Simulation summary

r2SCAN meta-GGA predicts that orthorhombic La<sub>2</sub>ZnGe<sub>6</sub> (lanthanum zinc germanide) [Cmce] has a calculated band gap of 0.00 eV.
r2SCAN meta-GGA predicts that BaSrIn2 [P4/mmm] has a density of electronic states at ε<sub>F</sub> of 0.50 per eV per atom.